{"formula": "Mn3 N4 Ta1", "sg": "P-43m", "xc": "r2SCAN", "total magnetic moment [μB per formula unit]": 4.0}
{"formula": "Sc2 Zn1", "sg": "Pnma", "xc": "r2SCAN", "total magnetic moment [μB per formula unit]": 0.00}
{"formula": "Ba2 Br2 Cu1 S2", "sg": "I4/mmm", "xc": "r2SCAN+rVV10", "total magnetic moment [μB per formula unit]": 0.00}
{"formula": "Co1 Ga1 Nb1 O6", "sg": "P4_2nm", "xc": "r2SCAN+U", "total magnetic moment [μB per formula unit]": 0.00}